Simulation summary

Within a learned potential, quasi-harmonic to first order, on a structure that the potential relaxed and DFT didn't, magnesium orthosilicate [Pnma] is found to have a mean linear thermal expansion at 300 K by a learned potential of 8.9 10⁻⁶/K, a mean linear thermal expansion from 300 to 1000 K by a learned potential of 10.9 10⁻⁶/K, a mean Grüneisen parameter at 300 K by a learned potential of 1.267, a thermal pressure coefficient at 300 K by a learned potential of 3.40 MPa/K, a thermal expansion along a at 300 K by a learned potential of 10.8 10⁻⁶/K and a thermal expansion along b at 300 K by a learned potential of 9.6 10⁻⁶/K. In experiments on Mg2SiO4 (Pnma), the linear thermal expansion coefficient is 10.6 10⁻⁶/K (forsterite, ceramic, 293 to 1273 K) and the Grüneisen parameter is 1.16 (thermodynamic gamma).